* Cs2 F6 Ir1 [Fm-3m, cubic]: AM05 (remark: another spin order may be lower) magnetic moment 1.00 μB/formula unit
* Al1 Lu2 O7 P1 [Cm, monoclinic]: HSE06 hybrid DFT magnetic moment 0.00 μB/formula unit
* As4 La5 S1 [I4/m, tetragonal]: r2SCAN meta-GGA magnetic moment 0.00 μB/formula unit
* O8 Rb1 Sc1 Ti1 V2 [Cm, monoclinic]: r2SCAN+U (remark: the magnetic order is undecided) magnetic moment 2.00 μB/formula unit
* Cr9FeB6 [I4/m]: r2SCAN meta-GGA magnetic moment 0.00 μB/formula unit
* Ac2 Mn3 O9 [P-3m1, trigonal]: r2SCAN meta-GGA magnetic moment 0.00 μB/formula unit
* I2 La2 Sb1 [R-3m, rhombohedral]: r2SCAN+rVV10 magnetic moment 0.00 μB/formula unit
* super-tetragonal BiFeO3: r2SCAN+U magnetic moment 0.00 μB/formula unit